Ge2P2S6 (Pc, No. 7) was studied in r²SCAN and r²SCAN+rVV10, where its refractive index for light polarized at θ = 23° from z and φ = 0° from x equals 2.405, its n (E ∥ b) equals 2.456 and its refractive index for light polarized at θ = 67° from z and φ = 180° from x equals 2.681.

WMoO6 (Amm2) was studied in r²SCAN, where its refractive index na (E ∥ a) equals 2.494, its n (E ∥ b) equals 2.200 and its n (E ∥ c) equals 2.065.